Task: estimate the SOGGA11-X result for Mg5ZnS5Se [R3, #146] (remark: doubtful: it includes the strain energy of another functional's geometry).
Answer: energy of mixing from Zn6S5Se and Mg6S5Se in the R3 structure 9.412 meV/atom